DFT results

K2 Pt1 Te2 (space group Immm), temperature: 300 | self-consistent phonons (a learned potential corrected by r2SCAN+rVV10, on DFT's structure as the potential relaxed it when warm) | S_vib (300 K, SCPH, r2SCAN-corrected MLIP): 223.0 J/(mol K) | temperature above which the structure is dynamically stable by SCPH with a machine-learning potential corrected to r2SCAN: 0.0 K
Na2Li2Cu2Se3 (space group Immm), temperature: 300 | self-consistent phonons (a learned potential corrected by r2SCAN, on DFT's structure as the potential relaxed it when warm) | S_vib (300 K, SCPH, r2SCAN-corrected MLIP): 310.5 J/(mol K) | temperature above which the structure is dynamically stable by SCPH with a machine-learning potential corrected to r2SCAN: 0.0 K
F8 Th1 Zr1 (space group P4̄), temperature: 300 | self-consistent phonons (a learned potential corrected by r2SCAN, on DFT's structure as the potential relaxed it when warm) | S_vib (300 K, SCPH, r2SCAN-corrected MLIP): 234 J/(mol K) | temperature above which the structure is dynamically stable by SCPH with a machine-learning potential corrected to r2SCAN: 0.0 K
Cs1 Cu3 S2 (space group P3̄m1), temperature: 300 | self-consistent phonons (a learned potential corrected by r2SCAN+rVV10, on DFT's structure as the potential relaxed it when warm) | S_vib (300 K, SCPH, r2SCAN-corrected MLIP): 232.2 J/(mol K) | temperature above which the structure is dynamically stable by SCPH with a machine-learning potential corrected to r2SCAN: 0.0 K | anharmonicity measure σ^A at 300 K without zero-point motion (SCPH, r2SCAN-corrected potential): 0.27
Cu1 S1 Sc1 Te1 (space group P2₁/m), temperature: 300 | self-consistent phonons (a learned potential corrected by r2SCAN, on DFT's structure as the potential relaxed it when warm) | S_vib (300 K, SCPH, r2SCAN-corrected MLIP): 136.8 J/(mol K) | temperature above which the structure is dynamically stable by SCPH with a machine-learning potential corrected to r2SCAN: 0.0 K | anharmonicity measure σ^A at 300 K without zero-point motion (SCPH, r2SCAN-corrected potential): 0.27
Cs₂Ti₂O₅ (cesium dititanate) (space group C2/m), temperature: 300 | self-consistent phonons (a learned potential corrected by r2SCAN, on DFT's structure as the potential relaxed it when warm) | S_vib (300 K, SCPH, r2SCAN-corrected MLIP): 233.1 J/(mol K) | temperature above which the structure is dynamically stable by SCPH with a machine-learning potential corrected to r2SCAN: 0.0 K
Ca2 F2 S1 (space group P3̄m1), temperature: 300 | self-consistent phonons (a learned potential corrected by r2SCAN, on DFT's structure as the potential relaxed it when warm) | S_vib (300 K, SCPH, r2SCAN-corrected MLIP): 126.5 J/(mol K) | temperature above which the structure is dynamically stable by SCPH with a machine-learning potential corrected to r2SCAN: 0.0 K
PbSnS3 (space group Pnma), temperature: 300 | self-consistent phonons (a learned potential corrected by r2SCAN+rVV10, on DFT's structure as the potential relaxed it when warm) | S_vib (300 K, SCPH, r2SCAN-corrected MLIP): 174.5 J/(mol K) | temperature above which the structure is dynamically stable by SCPH with a machine-learning potential corrected to r2SCAN: 0.0 K
Ba1 Ga1 H1 Si1 (space group P3m1), temperature: 300 | self-consistent phonons (a learned potential corrected by r2SCAN, on DFT's structure as the potential relaxed it when warm) | S_vib (300 K, SCPH, r2SCAN-corrected MLIP): 108.0 J/(mol K) | temperature above which the structure is dynamically stable by SCPH with a machine-learning potential corrected to r2SCAN: 0.0 K
Cu2 Sc1 Te4 Y1 (space group P2/m), temperature: 300 | self-consistent phonons (a learned potential corrected by r2SCAN, on DFT's structure as the potential relaxed it when warm) | S_vib (300 K, SCPH, r2SCAN-corrected MLIP): 330.4 J/(mol K) | temperature above which the structure is dynamically stable by SCPH with a machine-learning potential corrected to r2SCAN: 0.0 K | anharmonicity measure σ^A at 300 K without zero-point motion (SCPH, r2SCAN-corrected potential): 0.29